DFT results

Formula  Space group  Case  experiment  Functional  Remark  Result
amorphous Te72Ge21As7  -  -  -  a learned potential  -  density 5.319 g/cm3; number of atoms per unit volume 28.504 atoms/nm³; mean coordination number (MCN) 2.638
Y4TiF16  P-1  -  -  r2SCAN+rVV10  -  density 4.16 g/cm3; energy of cohesion 6.03 eV atom⁻¹
Ta4Si3  I4/mcm  -  -  r2SCAN meta-GGA  -  density 12.32 g/cm3; decomposition energy ΔEd (compound minus competing phases) 66 meV per atom; energy of cohesion 7.11 eV atom⁻¹; DOS(EF) 0.39 per eV per atom
rhombohedral Sn2Ge2Sb5  No. 160  -  -  r2SCAN+rVV10  -  density 6.12 g/cm3; decomposition energy ΔEd (compound minus competing phases) 33 meV per atom; energy of cohesion 3.20 eV atom⁻¹; DOS(EF) 0.06 per eV per atom
tetragonal ScPb  No. 141  -  -  r2SCAN meta-GGA  -  density 8.63 g/cm3; decomposition energy ΔEd (compound minus competing phases) -2 meV per atom; energy of cohesion 3.94 eV atom⁻¹; DOS(EF) 0.32 per eV per atom
monoclinic Ba2Ag2Sn  No. 15  -  -  r2SCAN+rVV10  -  density 6.70 g/cm3; decomposition energy ΔEd (compound minus competing phases) 11 meV per atom; energy of cohesion 3.34 eV atom⁻¹; DOS(EF) 0.10 per eV per atom
LaTaO4  I41/amd  -  -  r2SCAN meta-GGA  -  density 6.419 g/cm3; average distance from each atom to its closest neighbor 1.949 Å; unit-cell parameter a 7.594 Å; cell parameter along the c axis 6.888 Å; ⟨d⟩ from the Ta site to its 4 NNs 1.849 Å
MnSnGeO6  P312  -  -  r2SCAN+U  -  density 6.25 g/cm3; decomposition energy ΔEd (compound minus competing phases) 15 meV per atom
Ca3MgHf3ZrO12  R3  -  -  r2SCAN meta-GGA  -  density 6.15 g/cm3; decomposition energy ΔEd (compound minus competing phases) 51 meV per atom; energy of cohesion 6.89 eV atom⁻¹
monoclinic WB31N32  No. 5  -  -  r2SCAN+rVV10  -  density 2.69 g/cm3; energy of cohesion 6.84 eV atom⁻¹
triclinic BiTiO3  No. 2  -  -  r2SCAN+U+rVV10  -  density 6.94 g/cm3; decomposition energy ΔEd (compound minus competing phases) 72 meV per atom; DOS(EF) 0.04 per eV per atom
amorphous Zr58La25Hf17 oxide  -  -  -  r2SCAN+rVV10  a learned potential made the glass  density 6.247 g/cm3; elastic modulus (E) 111.269 GPa; average cation coordination 6.454; mean nearest-neighbour bond distance 2.220 Å; E_form -3.702 eV atom⁻¹
zinc-blende BP  No. 216  +2% uniaxial strain along [110]  unstrained BP (cubic, F-43m): density = 2.97 g/cm³  r2SCAN meta-GGA  -  density 2.936 g/cm3; average distance from each atom to its closest neighbor 1.963 Å; d_min(P–first shell) 1.963 Å; longest center-to-vertex distance in the P coordination polyhedron 1.982 Å; mean lateral strain ε_lat -0.213 %
cubic Ca2SiO4  No. 227  -  Ca2SiO4 (β, P21/c): density = 3.2 g/cm³  r2SCAN meta-GGA  -  density 3.38 g/cm3; decomposition energy ΔEd (compound minus competing phases) 231 meV per atom; energy of cohesion 5.98 eV atom⁻¹
tetragonal FeNi2Pt  No. 123  -  -  r2SCAN meta-GGA  -  density 12.47 g/cm3; decomposition energy ΔEd (compound minus competing phases) -21 meV per atom; energy of cohesion 5.16 eV atom⁻¹; DOS(EF) 0.55 per eV per atom
hexagonal UAuSn  No. 194  -  a = 4.717, c = 7.208 Å (CaIn2 type)  GGA-PBEsol  -  density 14.65 g/cm3; average distance from each atom to its closest neighbor 2.878 Å; unit-cell parameter a 5.019 Å; cell parameter along the c axis 5.755 Å; average distance d_avg from Au to the 11 nearest atoms 3.078 Å
triclinic V6WCr2  No. 2  -  -  r2SCAN meta-GGA  -  density 8.21 g/cm3
cubic BiNOF6  No. 205  -  -  r2SCAN+rVV10  -  density 4.67 g/cm3; decomposition energy ΔEd (compound minus competing phases) -39 meV per atom; energy of cohesion 3.31 eV atom⁻¹
Au2AgCu  Immm  -  -  GGA-PBEsol  -  density 15.08 g/cm3; average distance from each atom to its closest neighbor 2.793 Å; unit-cell parameter a 3.959 Å; b 3.983 Å; cell parameter along the c axis 7.894 Å; ⟨d⟩ from the Cu site to its 12 NNs 2.802 Å
AgBi5Te2  R-3m  -  -  r2SCAN+rVV10  -  density 8.83 g/cm3; decomposition energy ΔEd (compound minus competing phases) 22 meV per atom; energy of cohesion 2.71 eV atom⁻¹; DOS(EF) 0.058 per eV per atom
V6AlGe  Amm2  -  -  r2SCAN meta-GGA  -  density 6.231 g/cm3; average distance from each atom to its closest neighbor 2.545 Å; unit-cell parameter a 4.290 Å; b 5.714 Å; cell parameter along the c axis 8.812 Å; ⟨d⟩ from the Ge site to its 12 NNs 2.699 Å
hexagonal Mo2N3  No. 194  -  -  r2SCAN meta-GGA  -  density 6.86 g/cm3; energy of cohesion 5.29 eV atom⁻¹; DOS(EF) 0.582 per eV per atom
amorphous Ge0.3Se0.7  -  -  -  r2SCAN+rVV10  a learned potential made the glass  density 4.052 g/cm3; elastic modulus (E) 14.061 GPa; average CN 2.607; mean nearest-neighbour bond distance 2.377 Å; E_form -0.183 eV atom⁻¹
hexagonal Zn2InGaO5  No. 194  -  -  r2SCAN meta-GGA  -  density 6.22 g/cm3; decomposition energy ΔEd (compound minus competing phases) 16 meV per atom; energy of cohesion 4.31 eV atom⁻¹
Pd3AgBi  P21/m  -  -  r2SCAN+rVV10  -  density 12.41 g/cm3; decomposition energy ΔEd (compound minus competing phases) 22 meV per atom; energy of cohesion 4.00 eV atom⁻¹; DOS(EF) 0.42 per eV per atom
NaScCdCl6  P3  -  -  HSE06 hybrid DFT  -  density 3.214 g/cm3; average distance from each atom to its closest neighbor 2.652 Å; unit-cell parameter a 8.113 Å; cell parameter along the c axis 3.563 Å; Cl-site bond distance averaged over the first neighbor shell 3.227 Å
Sc2CS  R-3m  -  -  r2SCAN meta-GGA  -  density 3.65 g/cm3; decomposition energy ΔEd (compound minus competing phases) -62 meV per atom; energy of cohesion 6.20 eV atom⁻¹; DOS(EF) 0.03 per eV per atom
amorphous Se65As21Ga14  -  -  -  a learned potential  -  density 4.393 g/cm3; number of atoms per unit volume 34.432 atoms/nm³; mean coordination number (MCN) 2.570
orthorhombic ordered HgAs1.5P0.5  No. 19  -  -  r2SCAN meta-GGA  -  density 6.95 g/cm3; energy of cohesion 2.11 eV atom⁻¹
tetragonal B2AsN  No. 115  -  -  HSE06 hybrid DFT  -  density 4.875 g/cm3; average distance from each atom to its closest neighbor 1.772 Å; average distance d_avg from N to the 4 nearest atoms 1.705 Å; average distance d_avg from As to the 4 nearest atoms 1.971 Å
C40 TaSi2  P6422  -  density = 9.14 g/cm³ (given as specific gravity)  r2SCAN meta-GGA  -  density 9.11 g/cm3; decomposition energy ΔEd (compound minus competing phases) -104 meV per atom; energy of cohesion 6.22 eV atom⁻¹; DOS(EF) 0.31 per eV per atom
SrTiO3  Imma  -  SrTiO3 (Pm-3m): density = 5.123 g/cm³ (298 K)  r2SCAN meta-GGA  -  density 5.11 g/cm3